Computed values

We ran MS1 on CsKTeSe in P3m1, No. 156 and found that its unit cell volume is 185.9 Å³, its number of atoms in the cell is 4 and its volume per atom is 46.48 Å³.
When Sc3Pd2Sn4 in P-6 is calculated with AM05, the unit cell volume (Z = 1) is 186.1 Å³.
We ran hybrid DFT (HSE06) on Ti5Rh4Al in P4/mmm and found that its unit cell volume is 148.3 Å³, its number of formula units Z is 1 and its volume per atom is 14.83 Å³.
When Ca$_6$Te$_2$O$_{13}$ in P1, No. 1 is calculated with DFT (r2SCAN), the unit cell volume (Z = 1) is 290.6 Å³ and the volume per atom is 13.84 Å³.
We ran DFT (PBEsol) on Rb$_2$SBr$_4$I$_2$ in C2/m, No. 12 and found that its unit cell volume (18 atoms) is 596.3 Å³ and its volume per atom is 33.13 Å³.
When cobalt zirconium tungsten oxide (Co$_2$ZrWO$_8$) in Amm2, No. 38 is calculated with PET-OMat-S (machine-learned potential) (remark: not the ground state), the unit cell volume is 328.4 Å³ and the number of formula units Z is 2.
We ran PET-OMAD-S (machine-learned potential) on scheelite-type PbMoO$_4$ and found that its unit cell volume (24 atoms) is 353.5 Å³.
We ran MACE-MPA-0 (machine-learned potential) on LaNiGe$_2$Si in I4mm, No. 107 and found that its unit cell volume (Z = 2) is 185.4 Å³ and its volume per atom is 18.54 Å³.
When Ti$_5$Fe$_2$C$_5$Sb in P4/mmm, No. 123 is calculated with DFT (PBEsol), the unit cell volume is 140.4 Å³ and the number of atoms in the cell is 13.
When double perovskite La$_2$MgTiO$_6$ is calculated with DFT (r2SCAN), the unit cell volume (Z = 2) is 245.6 Å³.
We ran DFT (PBEsol) on vanadium oxide (VO$_2$) in Pnma, No. 62 and found that its unit cell volume (Z = 4) is 187.0 Å³.
We ran MACE-MPA-0+D3(BJ) (machine-learned potential) on ZrSi$_3$O$_8$ in P3m1, No. 156 and found that its unit cell volume (Z = 1) is 241.4 Å³.
When C1 N2 Ta3 W1 in Imm2, #44 is calculated with DFT (r2SCAN), the unit cell volume (Z = 2) is 164.4 Å³ and the volume per atom is 11.74 Å³.
When Pd6AlSb in Amm2 is calculated with DFT (PBEsol) (remark: doubtful: it relaxed to a cell whose proportions differ from the given one's by over 8%), the unit cell volume (48 atoms) is 722.0 Å³.
When L12 Pt$_3$Fe is calculated with SevenNet-0 (machine-learned potential) (remark: not the ground state), the unit cell volume is 58.49 Å³ and the number of formula units Z is 1.
When V$_8$O$_{15}$F in Pmm2, No. 25 is calculated with r2SCAN+U, the unit cell volume is 239.5 Å³ and the number of formula units Z is 1.
When L12 PtCu$_3$ is calculated with DFT (r2SCAN), the unit cell volume is 50.00 Å³ and the number of formula units Z is 1.
We ran PET-OMat-S (machine-learned potential) on intermetallic AgSnBi in Fddd, No. 70 and found that its unit cell volume (Z = 16) is 1248 Å³ and its volume per atom is 26.01 Å³.
We ran DFT (PBEsol) on CaFe$_2$SiP in I4mm, No. 107 and found that its unit cell volume is 142.2 Å³ and its number of formula units Z is 2.
We ran DFT (PBEsol) on intermetallic LuNiZn$_4$ in F-43m, No. 216 and found that its unit cell volume is 356.2 Å³ and its number of atoms in the cell is 24.
When SnNbS4 in P3m1 is calculated with PBE+D3(BJ), the unit cell volume (Z = 1) is 123.8 Å³.
When intermetallic ScCu$_2$ in I4/mmm, No. 139 is calculated with revPBE, the unit cell volume is 94.02 Å³ and the number of atoms in the cell is 6.
When intermetallic BaAuZn$_2$Ga in I4mm, No. 107 is calculated with PET-OMat-S (machine-learned potential), the unit cell volume is 231.1 Å³ and the number of atoms in the cell is 10.
When ZrAsTe in P4/nmm, No. 129 is calculated with r2SCAN+rVV10, the unit cell volume is 133.7 Å³ and the number of formula units Z is 2.